DFT results

FeRbSe3Ta (P21/m) was studied in DFT-r2SCAN, where its calculated E_g^dir equals 0.47 eV and its calculated SOC-corrected band gap equals 0.15 eV.
Pd8SeSi2 (C2/m) was studied in DFT-r2SCAN, where its density of states at the Fermi level equals 0.32 per eV per atom.
Li2O7Si3 (Pbcm) was studied in DFT-r2SCAN, where its second-order elastic constant C44 equals 34.2 GPa, its second-order elastic constant C55 equals 47.3 GPa and its second-order elastic constant C66 equals 66.3 GPa.
Within r2SCAN+rVV10, S2Ta3 (I4/mmm) is found to have a hyperbolic bandwidth of 0.00 eV and an average interband contribution to Im(ε) in the 800–2500 nm range of 36.